| Formula | Symmetry | Theory | Result |
|---|---|---|---|
| ZrNbAl₂Ga₂ | #44 | HSE | volume of the conventional unit cell (Z = 2) 195.3 Å³ |
| Ni₂AgSb | #225 | MACE-MPA-0 (machine-learned potential) | conventional cell volume 241.2 Å³; number of atoms in the cell 16 |